{"compound": "hexagonal Ga2InMg3Gd3", "space_group": "P-62m, No. 189", "method": "r2SCAN", "magnetic moment per atom [μ_B/atom]": 0.00}
{"compound": "CoAgCu3", "space_group": "R3m", "method": "PBEsol", "magnetic moment per atom [μ_B/atom]": 0.31}